{"compound": "La2Pd5Au5", "space_group": "Pmmm", "method": "DFT-r2SCAN", "mean Bader basin volume (La) [Å³]": 21.8, "mean Bader basin volume (Pd) [Å³]": 17.7, "mean Bader basin volume (Au) [Å³]": 20.7}